Computed values

According to r²SCAN, AgBiIn4S8 [R3m] has an Ag-projected ⟨ω_ph⟩ of 76 cm^-1, a Bi-projected ⟨ω_ph⟩ of 85 cm^-1, an In-projected ⟨ω_ph⟩ of 112 cm^-1 and a S-projected ⟨ω_ph⟩ of 230 cm^-1.
According to r2SCAN+U, β-chromium oxyhydroxide [Pmn2_1] has a Cr-projected ⟨ω_ph⟩ of 317 cm^-1, an O-projected ⟨ω_ph⟩ of 501 cm^-1 and a H-projected ⟨ω_ph⟩ of 1588 cm^-1.
At the r²SCAN level, SrAg5 [P6/mmm] shows a Sr-projected ⟨ω_ph⟩ of 88 cm^-1 and an Ag-projected ⟨ω_ph⟩ of 101 cm^-1.
At the r2SCAN+rVV10 level, lead zirconate [R-3] shows a Pb-projected ⟨ω_ph⟩ of 88 cm^-1, a Zr-projected ⟨ω_ph⟩ of 219 cm^-1 and an O-projected ⟨ω_ph⟩ of 387 cm^-1.